Computed values

According to r2SCAN, Sc2Ti5MoN8 in C2/m, no. 12 has a heat of formation of -1.80 eV/atom.
According to LDA, Co2NiIn2 in R3m, no. 160 (remark: doubtful: it includes the strain energy of another functional's geometry) has a heat of formation of 0.25 eV/atom.
At the r²SCAN+rVV10 level, Ba2U(SH)S4 in Cmc21, no. 36 shows a heat of formation of -1.77 eV/atom.
At the r²SCAN+U level, K2Cu2IrO6 in R-3m, no. 166 shows a heat of formation of -1.05 eV/atom.
According to r2SCAN, GaSbSSe3 in P1, no. 1 has a heat of formation of -0.35 eV/atom.
According to r2SCAN, NbPt6Cu in P4/mmm, no. 123 has a heat of formation of -0.48 eV/atom.
At the r2SCAN level, Fe3GaSb in P-6m2, no. 187 shows a heat of formation of -0.03 eV/atom.
According to SevenNet-0 (machine-learned potential), Ga5N3As2 in C2, no. 5 has a heat of formation of -0.12 eV/atom.